DFT results

DFT-r2SCAN run on orthorhombic B5F3O7Sr [Cmc21], at 300 K finished: C_V/V = 2.09 MJ/(m³ K)
DFT-r2SCAN run on monoclinic Ge2O7ScY [C2], at 300 K finished: C_V/V = 2.33 MJ/(m³ K)